Calculated properties

According to DFT (PBE), TiNdGe [P4/nmm, No. 129] has a rigidity modulus of 35 GPa and an elastic modulus (E) of 91 GPa.
According to DFT (r2SCAN), Os$_{2}$NbB$_{6}$ [Cmcm, No. 63] has a rigidity modulus of 244.7 GPa and an elastic modulus (E) of 583 GPa.
According to DFT (r2SCAN), CrWSi [Cmcm, No. 63] has a rigidity modulus of 150 GPa and an elastic modulus (E) of 376 GPa.
According to DFT (r2SCAN), Au$_{2}$Cu$_{2}$Pd [I4/mmm, No. 139] has a rigidity modulus of 32 GPa and an elastic modulus (E) of 91 GPa.
According to DFT (r2SCAN), K2Co(CO3)2 [R-3m] has a rigidity modulus of 20 GPa and an elastic modulus (E) of 53 GPa.
At the DFT (r2SCAN) level, MgYb$_{2}$F$_{6}$ [P2$_{1}$/c, No. 14] shows a rigidity modulus of 36 GPa and an elastic modulus (E) of 91 GPa.
At the DFT (r2SCAN) level, Co$_{2}$HfPH [Cmcm, No. 63] shows a rigidity modulus of 101 GPa and an elastic modulus (E) of 265 GPa.
According to DFT (r2SCAN), Pd$_{2}$MnMgTe$_{2}$ [P$\bar{4}$m2, No. 115] has a rigidity modulus of 21 GPa and an elastic modulus (E) of 57 GPa.
According to DFT (r2SCAN), PrB4C2 [I4/mmm] has a rigidity modulus of 202 GPa and an elastic modulus (E) of 469 GPa.
At the DFT (r2SCAN) level, Mo$_{2}$VP [P4$_{2}$/mmc, No. 131] shows a rigidity modulus of 126 GPa and an elastic modulus (E) of 325 GPa.
At the DFT (r2SCAN) level, InPd$_{2}$La [R$\bar{3}$m, No. 166] (ISPIN = 1) shows a rigidity modulus of 30 GPa and an elastic modulus (E) of 80 GPa.
At the r2SCAN+rVV10 level, LiKTe [P6$_{3}$/mmc, No. 194] shows a rigidity modulus of 15 GPa and an elastic modulus (E) of 37 GPa.
According to DFT (r2SCAN), Co$_{2}$LuLiB$_{8}$ [Amm2, No. 38] has a rigidity modulus of 175 GPa and an elastic modulus (E) of 411 GPa.
At the DFT (PBE) level, CdAs$_{2}$O$_{6}$ [P$\bar{3}$1m, No. 162] shows a rigidity modulus of 57 GPa and an elastic modulus (E) of 150 GPa.
At the r2SCAN+rVV10 level, RbCuSb2Se2S2 [Cmcm] shows a rigidity modulus of 20.6 GPa and an elastic modulus (E) of 53.9 GPa.
At the DFT (r2SCAN) level, Ga$_{2}$NiHf$_{6}$ [P$\bar{6}$2m, No. 189] shows a rigidity modulus of 73 GPa and an elastic modulus (E) of 183 GPa.